At the r²SCAN+rVV10 and r²SCAN level, Bi$_{3}$SbTe$_{6}$ (P2$_{1}$/m) shows a strongest infrared line of 70 cm-1, a strongest infrared line's intensity of 1547 km/mol, a total infrared intensity of 3819 km/mol and a highest polar longitudinal frequency of 166 cm-1.
According to M08-HX, SrTiF6 (Fm-3m) has a calculated band gap of 11.2 eV.
At the r²SCAN+rVV10 level, BaCu$_{2}$SiSe$_{3}$S (P1) shows an elastic constant (C24) of -6.0 GPa, an elastic constant (C25) of 0.1 GPa, an elastic constant (C26) of -4.4 GPa, an elastic constant (C34) of 0.2 GPa, an elastic constant (C35) of -1.8 GPa and an elastic constant (C36) of 1.6 GPa.
According to r²SCAN with spin–orbit coupling, Zn$_{3}$TeSe$_{2}$ (Cc) has a undoped Seebeck coefficient (best conducting, 900 K) of -539 μV/K, a undoped Seebeck coefficient (second, 900 K) of -648 μV/K and a undoped Seebeck coefficient (third, 900 K) of -669 μV/K.
At the r²SCAN level, CoSb2-type rhodium diphosphide shows a formation energy of -0.7 eV/atom.
According to r²SCAN+rVV10, K2CrPu2Se6 (C2/m) has a site moments (Cr) of 3.00 μB and a site moments (Pu) of 4.53 μB.
At the PET-OMat-S (machine-learned potential) level, ordered Ga$_{0.2}$Al$_{0.8}$As$_{0.8}$Sb$_{0.2}$ (I$\bar{4}$m2) shows a shear modulus (Hill average) of 36.18 GPa, a Young's modulus (Hill average) of 90.75 GPa, an elastic constant C11 of 116.1 GPa, an elastic constant C12 of 23.70 GPa, an elastic constant C13 of 44.87 GPa and an elastic constant C33 of 94.04 GPa.
At the r²SCAN level, PbTaS$_{2}$ (P6$_{3}$/mmc) shows a mean Bader charge (Pb) of 0.38 e, a mean Bader charge (Ta) of 1.72 e and a mean Bader charge (S) of -1.05 e.
At the r²SCAN level, the ilmenite silver metaantimonate (0001) surface (Ag-terminated, with 3 O beneath) shows a surface energy of 0.3 J/m2.
According to GGA-PBEsol, MgCdZn2O4 (I-4m2) (+1% biaxial strain in the (001) plane) has a volume of 11 Å³/atom.
According to r²SCAN, Cd2MgSe2Te (P3m1) has a lowest optical phonon at the zone centre (negative if imaginary) of 31.34 cm⁻¹, a mean lattice thermal conductivity at 300 K of 6.094 W/(m K), a lattice thermal conductivity across the c axis at 300 K of 6.578 W/(m K), a lattice thermal conductivity along the c axis at 300 K of 5.126 W/(m K) and a mean lattice thermal conductivity at 300 K with a single isotope of each element of 6.254 W/(m K).
At the r²SCAN+U level, MnAsO4·H2O (C2/c) shows a mean Bader charge (Mn) of 1.92 e, a mean Bader charge (H) of 0.65 e, a mean Bader charge (As) of 2.88 e and a mean Bader charge (O) of -1.22 e.
According to r²SCAN+U, BiFePtO6 (P-31c) has a volume of 12 Å³/atom.
At the Meep, on r²SCAN+rVV10 level, HgIn$_{4}$P$_{5}$ (I$\bar{4}$) shows a contrast of the mask's dense lines of 92.5 % and a mask's difference in best focus between two pitches of 9.4 nm.
At the r²SCAN+rVV10 level, PaP$_{2}$O$_{6}$F$_{2}$ (P$\bar{3}$m1) shows a mean electron effective mass of 6.10 m_e.
At the r²SCAN level, HfTiMnFe (F-43m) shows a volume of 16 Å³/atom.